DFT results

Compound  Space group  Method  Result
C14 ZrMn2  P63/mmc  GGA-PBEsol  unit-cell volume (Z = 4) 165.4 Å³; volume per atom 13.78 Å³
intermetallic Ir4Co  I4/m, #87  AM05  unit cell volume (Z = 2) 132.9 Å³